Q: What does DFT (r2SCAN) give for ordered In0.5Al0.5O (space group R-3m, no. 166)?
A: The density is 6.16 g/cm³, the energy above competing phases is 66 meV/atom, the cohesive energy is 5.31 eV/atom and the states at Fermi level is 0.00 per eV per atom.

Q: What does r2SCAN's bands fitted to HSE06's (with spin-orbit coupling) give for CaTl4Te3 (space group I4/mcm, no. 140) (temperature: 300, bands: hse06, carriers: holes, doping: 19)?
A: The band gap of the bands used, in HSE06 with spin-orbit coupling is 0.25 eV.

Q: What does hybrid DFT (HSE06) give for vacancy-assisted diffusion of substitutional Si on Al sites in wurtzite aluminum nitride (space group P6_3mc, no. 186) (q=-2)?
A: The migration barrier (within the (0 0 1) plane) is 3.36 eV and the top of the highest hop in which the guest moves is 3.36 eV.

Task: estimate the PET-OMat-S (machine-learned potential) result for a Si dopant on an As site in Pt5MgAs (space group P4/mmm, no. 123) (1 of 4 replaced).
Answer: substitution energy -1.21 eV